formula	space group	method	remark	result
C18H30N8NiO10	P-1	r2SCAN+rVV10	-	total magnetic moment per formula unit 2.00 μB
Fe2PtNi	R-3m	r2SCAN	another spin order may be lower	total magnetic moment 6.85 μB per formula unit
LiGdAg2	P4/mmm	PBEsol	another spin order may be lower	magnetic moment 7.37 μB/formula unit
MnPtPdNi	Pmmm	vdW-DF-cx	-	net moment 4.67 μB per formula unit
caesium tantalate	Cmcm	r2SCAN	-	net magnetic moment per formula unit 0.00 μB
KSrFe2O3F3	Pmma	r2SCAN+U	-	net magnetic moment 0.00 μB/formula unit
Zr2Cr3Si3H	P4/nmm	r2SCAN	-	total magnetic moment 0.00 μB/formula unit
Ca3YTi4O12	Pm	r2SCAN+U	-	net magnetic moment 1.0 μB per formula unit
Mo2S	P4/nmm	r2SCAN+rVV10	-	magnetic moment 0.00 μB/formula unit
TaVSi3C5	Cm	PBEsol	-	net magnetic moment 0.32 μB/formula unit
EuAuZn2Ge	I4mm	HSE06	another spin order may be lower	magnetic moment 7.17 μB per formula unit
Mn2FeSi	P4/mmm	PBEsol	another spin order may be lower	total magnetic moment per formula unit 3.01 μB
lead orthostannate	Pbam	r2SCAN+rVV10	-	magnetic moment 0.00 μB/formula unit
YHfSbO6	P-31c	PBE	-	total magnetic moment per formula unit 0.00 μB
WCo2	Immm	WC	another spin order may be lower	total magnetic moment 0.78 μB/formula unit
CuVF7	C2/m	r2SCAN+U	-	magnetic moment per formula unit 0.00 μB
CaAg2Ge2	I4/mmm	PBEsol	-	magnetic moment 0.00 μB/formula unit
silver zinc iodide	Pmn21	r2SCAN	-	total spin moment 0.00 μB per formula unit
SmTeF	P4/nmm	r2SCAN	other calculations of this phase find no net moment	total spin moment 5.20 μB/formula unit
TiTa4MoSn2	P-4m2	r2SCAN+rVV10	-	net magnetic moment 0.00 μB per formula unit
aluminium metaborate	P-1	r2SCAN+rVV10	-	net moment per formula unit 0.00 μB
plutonyl(VI) sulfate	C2/c	r2SCAN+rVV10	the magnetic order is undecided	total spin moment per formula unit 2.0 μB
Co3Ge2As	P-62m	r2SCAN	the magnetic order is undecided	magnetic moment 0.00 μB/formula unit
Na5MnS4	P-42m	r2SCAN	-	net magnetic moment 4.0 μB/formula unit
NiZrO3	R-3	vdW-DF-cx	-	total magnetic moment 0.00 μB per formula unit
LaTcOsGe2	I-4m2	r2SCAN+rVV10	the magnetic order is undecided	net moment 0.28 μB per formula unit
Ba7Ru8O32	P-4	r2SCAN	the magnetic order is undecided	net magnetic moment 14.00 μB per formula unit
Ta2CoAg	Pmm2	optB88-vdW	-	total spin moment 0.14 μB/formula unit
Li3CoMn2O6	C2	r2SCAN+U	-	net moment per formula unit 0.00 μB
NaCa7	Fm-3m	r2SCAN	-	magnetic moment per formula unit 0.00 μB
NpZr2F11	Ibam	r2SCAN+U	-	total spin moment 4.00 μB per formula unit
molybdenum(IV) oxide	Pbcn	r2SCAN	-	net magnetic moment 0.00 μB per formula unit